DFT results

sodium pentasulfide (Na$_2$S$_5$) (C2/m) by hybrid DFT (HSE06) → computed E$_g$ 1.98 eV
Ba$_3$As$_2$O$_8$ (R$\bar{3}$m), on the lattice of Ba3Nb2O8 by hybrid DFT (HSE06) → computed E$_g$ 5.74 eV
IrTi$_3$C (Imma) by DFT (r2SCAN) → computed E$_g$ 0.00 eV
Fr2CsRbPt2H4 (Amm2) by r²SCAN+SOC → computed E$_g$ 1.18 eV